When hexagonal Zr10Ga3Bi3 (space group No. 189) is calculated with r2SCAN, the ε2 at 3 eV excluding the intraband (Drude) term is 11 and the ε2 at 5 eV excluding the intraband (Drude) term is 12.